At the DFT-PBE level, ScBN2 (R3m) shows a cell volume (hexagonal axes, Z = 3) of 121.5 Å³. At the LAK level, AlP (C2/m) shows a cell volume V of 171.6 Å³ and a number of formula units Z of 4. At the optPBE-vdW level, SnSi3 (P2/m) shows a unit cell volume of 192.5 Å³ and a number of formula units Z of 2. According to optB86b-vdW, MoI2F6 (Cmmm) has a unit cell volume (18 atoms) of 366.7 Å³. According to r2SCAN+rVV10, matlockite-type BaHCl has a unit cell volume (6 atoms) of 137.2 Å³. According to hybrid DFT (HSE06), Al2VO5 (Cmcm) has a cell volume V of 319.4 Å³, a number of formula units Z of 4 and a volume per atom of 9.980 Å³. According to r2SCAN+rVV10, CsGa2 (P2_1/m) has a cell volume of 182.4 Å³, a number of atoms in the cell of 6 and a volume per atom of 30.40 Å³. According to DFT (LDA), Nb3WS8 (C2/m) has a cell volume V (Z = 2) of 415.4 Å³ and a volume per atom of 17.31 Å³. At the MS2 level, Fe6PtPd (Fm-3m) shows a conventional cell volume (Z = 4) of 409.2 Å³ and a volume per atom of 12.79 Å³. At the DFT-PBE level, BaPbSn2O6 (P4/mmm) shows a cell volume V of 143.2 Å³, a number of atoms in the cell of 10 and a volume per atom of 14.32 Å³. According to DFT (r2SCAN), MnFeAs (Pnma) has a unit cell volume of 174.1 Å³ and a number of formula units Z of 4. According to DFT (r2SCAN), Bi5CoFe4O15 (R3c) has a unit cell volume (hexagonal axes) of 1822 Å³, a number of formula units Z of 6 and a volume per atom of 12.15 Å³. At the N12 level, FrCs3Br4 (Cmmm) shows a unit-cell volume (Z = 2) of 800.5 Å³. According to DFT (r2SCAN), IrPt2Cu (Pmmm) has a volume of the unit cell of 56.95 Å³ and a number of atoms in the cell of 4. According to DFT (r2SCAN), Mn2RuRh (Fm-3m) has a volume of the conventional unit cell of 218.1 Å³, a number of atoms in the cell of 16 and a volume per atom of 13.63 Å³. At the PBE+D3(BJ) level, WMoN2Br2 (P-6m2) shows a cell volume V of 86.92 Å³, a number of formula units Z of 1 and a volume per atom of 14.49 Å³.